Simulation summary

Task: estimate the r2SCAN with HSE06 band edges result for v(Al) in strontium thioaluminate [Fddd, #70] (site 32h at 0.08 0.3 0.25, in the growth that favours it most) (remark: further charges may be stable).
Answer: formation energy with Fermi level in mid gap 1.92 eV

Task: estimate the SevenNet-0 (machine-learned potential) result for AlNi₃U₂ [P6₃/mmc, #194] (+2.4% uniaxial strain along [11-20]).
Answer: volume 15.2 Å³/atom

Q: What does rVV10 give for B₁₁Ba₄FO₂₀ [Cmc2₁, #36]?
A: The formation energy is -2.82 eV/atom.

Q: What does r2SCAN+rVV10 give for AuI (001) [P4₂/ncm] on top of SrCaGe (100) [Pnma]?
A: The work of separation is 1.12 J/m², the shortest distance across is 2.79 Å and the interface dipole is 2.76 eV.

Task: estimate the PET-MAD-S 1.6 (machine-learned potential) result for CHfNNb [Pmma, #51].
Answer: shear modulus (Hill average) 156.7 GPa, Young's modulus (Hill average) 385.9 GPa, Poisson's ratio (Hill average) 0.232, longitudinal speed of sound in a polycrystal 6.459 km/s, transverse speed of sound in a polycrystal 3.817 km/s and elastic Debye temperature 558.0 K

Q: What does r2SCAN+rVV10 give for AgBa₁₀F₁₀Na₉Te₁₀ [P-4, #81]?
A: The volume is 26.8 Å³/atom.

Task: estimate the r2SCAN with HSE06 band edges result for F(O) in Ba₂C₂F₃O₆Y [Pbcn, #60] (site 8d at 0.09 0.48 0.89, in the growth that favours it most) (remark: further charges may be stable).
Answer: formation energy with Fermi level at valence band top (charge +1) -1.38 eV, formation energy with Fermi level at valence band top (charge 0) 2.60 eV and formation energy with Fermi level at valence band top (charge -1) 6.47 eV

Q: What does PBEsol give for TaCo2 [Fd-3m] (-3% uniaxial strain along [111])?
A: The density of states within about 0.2 eV of the Fermi level is 1.403 states/eV per atom, the spin polarisation near the Fermi level is -17.04 %, the largest spin moment on one atom is 0.409 μB, the energy relative to the unstrained cell is 14.78 meV/atom and the uniaxial stress, positive in tension is -13.03 GPa.

Task: estimate the r2SCAN+U result for CaO₆V₂Y [P2₁, #4].
Answer: nearest neighbours (V–O) 1.82 Å, nearest neighbours (Y–O) 2.25 Å and nearest neighbours (Ca–O) 2.28 Å

In experiments on Ge(SO4)2 (phase not stated), the density is 3.92 g/cm³.
Q: What does r2SCAN+rVV10 give for germanium(IV) sulfate [C2/m, #12]?
A: The shear modulus is 14.2 GPa, the Young's modulus is 35.9 GPa, the Poisson ratio is 0.27, the density is 3.25 g/cm³, the hydrostatic bulk modulus is 16.7 GPa and the universal anisotropy index is 13.

Measurements on CaO3V (Pnma) find a density of 4.291 g/cm³ (perovskite type, X-ray cell volume).
Q: What does r2SCAN give for orthorhombic CaO₃V [Pnma, #62]?
A: The density is 4.33 g/cm³, the energy above competing phases is -14 meV/atom and the cohesive energy is 6.08 eV/atom.

Task: estimate the r2SCAN result for Cr3Ni2N [P4132] (remark: metallic, and in good metals electrons carry most of the heat).
Answer: bulk over shear modulus 1.44, longitudinal sound speed 6.37 km/s, transverse sound speed 3.82 km/s, mean sound speed 4.23 km/s, Debye temperature 570 K and minimum lattice thermal conductivity 1.6 W/(m K)

Task: estimate the r2SCAN result for InMgMnS₄ [Imma, #74].
Answer: resistivity times mean free path along worst axis 99.1 ×10⁻¹⁶ Ω m² and spin polarisation of current 100 %

Q: What does HSE06+SOC give for holes in GaGeS [R-3m]?
A: The highest power factor over relaxation time (with a coefficient of at least 100 microvolt per K, 300 K) is 4.2 ×10¹⁰ W/(m K² s) and the highest power factor over relaxation time (with a coefficient of at least 100 microvolt per K, 600 K) is 11 ×10¹⁰ W/(m K² s).

Task: estimate the r2SCAN+rVV10 result for Br₅Cs₂IZr [I4mm, #107].
Answer: electrons per atom (filled shells, Cs 5p) 6.0, band centre from the valence band top (filled shells, Cs 5p) -7.03 eV, electrons per atom (filled shells, Zr 4d) 2.5, electrons per atom (filled shells, I 5p) 5.4, band centre from the valence band top (filled shells, I 5p) -1.02 eV and electrons per atom (filled shells, Br 4p) 5.5

Task: estimate the r2SCAN result for AgScSe₂ [Cm, #8].
Answer: theoretical least direct gap 1.46 eV

Q: What does r2SCAN+rVV10 give for C₉H₄Cl₃IO [P-1, #2]?
A: The elastic constant (C44) is 7.9 GPa, the elastic constant (C55) is 9.0 GPa, the elastic constant (C66) is 5.6 GPa, the elastic constant (C14) is -0.3 GPa, the elastic constant (C15) is 1.6 GPa and the elastic constant (C16) is 0.7 GPa.

Q: What does r2SCAN shifted to the HSE06 gap give for Bi₂O₁₀STe₂ [C2/c, #15]?
A: The refractive index at 589 nm (at 7° from a) is 2.02, the refractive index at 589 nm (along b) is 2.07 and the refractive index at 589 nm (nearly perpendicular to the ab plane) is 2.15.

Task: estimate the r2SCAN+rVV10 result for melt-quenched amorphous (HfO₂)₀.₉₃(TiO₂)₀.₀₇ (remark: a learned potential made the glass).
Answer: Cahill-Pohl minimum thermal conductivity at 300 K 0.89 W/(m K), Cahill-Pohl minimum thermal conductivity at high temperature 0.99 W/(m K), longitudinal speed of sound 4.68 km/s and transverse speed of sound 2.38 km/s

Q: What does r2SCAN give for Sr8Pd2Pt [C2/m]?
A: The field gradient Vzz (Pd) is -3.55 ×10²¹ V/m², the field gradient's asymmetry (Pd) is 0.25, the quadrupole coupling size (Pd) is 56.6 MHz and the highest NQR line (Pd) is 16.8 MHz.

Task: estimate the r2SCAN result for Ga₂LaRu₂ [I4/mmm, #139].
Answer: mean Bader basin volume (La) 21.2 Å³, mean Bader basin volume (Ru) 20.5 Å³ and mean Bader basin volume (Ga) 15.9 Å³

Task: estimate the r2SCAN result for Ag₃P₁₁ [Cm, #8] (at 300 K).
Answer: cubic forces at classical thermal displacements percent of harmonic 17, four phonon percent of heat carrying phonons scattering 8 and tunnelling percent of conductivity 6

Q: What does PBEsol give for Bi₂Na₂O₂SSe [P4mm, #99] (-0.75% uniaxial strain along [001]) (remark: without LO-TO splitting)?
A: The highest zone-center phonon frequency is 434 cm-1.

Task: estimate the r2SCAN+rVV10 result for V₂AlC (0001) [P6₃/mmc] on top of ScNiSb (110) [F-43m].
Answer: shortest distance across 2.50 Å and interface dipole 1.07 eV